GaAl2N3 [Cm], Mg substitutional on Al, site 2a at 0.39 0 0.28 by r2SCAN with HSE06 band edges (remark: further charges may be stable) → unpaired-electron count n_unp at a net charge of 0 1, unpaired-electron count n_unp at a net charge of -1 0.00
Cu2BeSiSe4 [I-42m], Be on the Si site by r2SCAN with HSE06 band edges (remark: further charges may be stable) → unpaired-electron count n_unp at a net charge of 0 0.00, unpaired-electron count n_unp at a net charge of -1 1, unpaired-electron count n_unp at a net charge of -2 0.00
příbramite (CuSbSe2) [Pnma], Sn substitutional on Sb by r2SCAN+rVV10 with HSE06 band edges → unpaired-electron count n_unp at a net charge of 0 1, unpaired-electron count n_unp at a net charge of -1 0.00
wurtzite-derived BeSiN2, N vacancy, site 4a at 0.08 0.62 0.37 by r2SCAN with HSE06 band edges → unpaired-electron count n_unp at a net charge of +3 0.00, unpaired-electron count n_unp at a net charge of +1 0.00, unpaired-electron count n_unp at a net charge of 0 1, unpaired-electron count n_unp at a net charge of -1 0.00, unpaired-electron count n_unp at a net charge of -2 1, unpaired-electron count n_unp at a net charge of -3 0.00
K2GeSe3 [P-1], Sb on Ge's site by r2SCAN+rVV10 with HSE06 band edges → unpaired-electron count n_unp at a net charge of +1 0.00, unpaired-electron count n_unp at a net charge of 0 1, unpaired-electron count n_unp at a net charge of -1 0.00
gamma-Ge3N4, Cr substitutional on Ge, site 8a at 0.12 0.12 0.12 by r2SCAN with HSE06 band edges (remark: further charges may be stable) → unpaired-electron count n_unp at a net charge of +2 0.00, unpaired-electron count n_unp at a net charge of 0 2, unpaired-electron count n_unp at a net charge of -1 3, unpaired-electron count n_unp at a net charge of -2 4
Ba2SeS [R-3m], N substitutional on Se by r2SCAN+rVV10 with HSE06 band edges → unpaired-electron count n_unp at a net charge of +1 2, unpaired-electron count n_unp at a net charge of 0 1, unpaired-electron count n_unp at a net charge of -1 0.00
ε-Bi2O3 [Pccn], Cl substitutional on O, site 8e at 0.13 0.06 0.83 by r2SCAN with HSE06 band edges → unpaired-electron count n_unp at a net charge of +1 0.00, unpaired-electron count n_unp at a net charge of 0 1, unpaired-electron count n_unp at a net charge of -1 0.00
InGa2Sb3 [Cc], Ni substitutional on Ga, site 4a at 0.0 0.42 -0.0 by r2SCAN+rVV10 with HSE06 band edges → unpaired-electron count n_unp at a net charge of 0 1, unpaired-electron count n_unp at a net charge of -1 2
hexagonal BaAl2O4 [P63], Al self-interstitial by r2SCAN with HSE06 band edges (remark: further charges may be stable) → unpaired-electron count n_unp at a net charge of +3 0.00, unpaired-electron count n_unp at a net charge of +1 0.00, unpaired-electron count n_unp at a net charge of 0 1
Sm3Au3Bi4 [I-43d], Bi vacancy by r2SCAN+rVV10 with HSE06 band edges → unpaired-electron count n_unp at a net charge of +1 0.00, unpaired-electron count n_unp at a net charge of 0 1, unpaired-electron count n_unp at a net charge of -1 0.00
CaCuAs [P63/mmc], La substitutional on Ca by r2SCAN with HSE06 band edges → unpaired-electron count n_unp at a net charge of +1 0.00, unpaired-electron count n_unp at a net charge of 0 1
La2W2O9 [P-1], interstitial O by r2SCAN with HSE06 band edges → unpaired-electron count n_unp at a net charge of +3 1, unpaired-electron count n_unp at a net charge of +2 0.00, unpaired-electron count n_unp at a net charge of +1 1, unpaired-electron count n_unp at a net charge of 0 0.00, unpaired-electron count n_unp at a net charge of -2 0.00
BaGa2As2 [P21/c], O substitutional on As, site 4e at 0.29 0.11 0.97 by r2SCAN+rVV10 with HSE06 band edges → unpaired-electron count n_unp at a net charge of +1 0.00, unpaired-electron count n_unp at a net charge of -1 0.00, unpaired-electron count n_unp at a net charge of -2 1, unpaired-electron count n_unp at a net charge of -3 0.00
monoclinic Ga2S3 [Cc], Cl substitutional on S, site 4a at 0.2 0.09 0.63 by r2SCAN with HSE06 band edges → unpaired-electron count n_unp at a net charge of +1 0.00, unpaired-electron count n_unp at a net charge of 0 1, unpaired-electron count n_unp at a net charge of -1 0.00
MgSeO4 [Pnma], S substitutional on O, site 4c at 0.12 0.25 0.79 by r2SCAN with HSE06 band edges (remark: further charges may be stable) → unpaired-electron count n_unp at a net charge of +2 0.00, unpaired-electron count n_unp at a net charge of +1 1, unpaired-electron count n_unp at a net charge of 0 0.00
BiCuW2O8 [P-1], Cu on the Bi site by r2SCAN with HSE06 band edges (remark: further charges may be stable) → unpaired-electron count n_unp at a net charge of -1 1, unpaired-electron count n_unp at a net charge of -2 0.00
Cu2O3 [Fdd2], O self-interstitial by r2SCAN with HSE06 band edges → unpaired-electron count n_unp at a net charge of +1 1, unpaired-electron count n_unp at a net charge of 0 0.00
SnTe3O8 [Ia-3], O self-interstitial by r2SCAN with HSE06 band edges → unpaired-electron count n_unp at a net charge of +1 1, unpaired-electron count n_unp at a net charge of 0 0.00, unpaired-electron count n_unp at a net charge of -2 0.00
In3AlSb4 [P-43m], Mn substitutional on In by r2SCAN+rVV10 with HSE06 band edges (remark: further charges may be stable) → unpaired-electron count n_unp at a net charge of -1 5
Rb2Se2 [P-62m], O on Se's site, site 2e at 0 0 0.3 by r2SCAN+rVV10 with HSE06 band edges → unpaired-electron count n_unp at a net charge of +1 1, unpaired-electron count n_unp at a net charge of 0 0.00, unpaired-electron count n_unp at a net charge of -2 0.00
NaZnPO4 [P21/c], Mg substitutional on Na by r2SCAN with HSE06 band edges (remark: further charges may be stable) → unpaired-electron count n_unp at a net charge of +1 0.00, unpaired-electron count n_unp at a net charge of 0 1
NASICON-type RbSn2(PO4)3, Ni substitutional on Sn, site 6c at 0 0 0.15 by r2SCAN with HSE06 band edges (remark: further charges may be stable) → unpaired-electron count n_unp at a net charge of 0 0.00, unpaired-electron count n_unp at a net charge of -2 2
BaSr4Au2O8 [I4/mmm], interstitial H by r2SCAN with HSE06 band edges → unpaired-electron count n_unp at a net charge of +1 0.00, unpaired-electron count n_unp at a net charge of 0 1, unpaired-electron count n_unp at a net charge of -1 0.00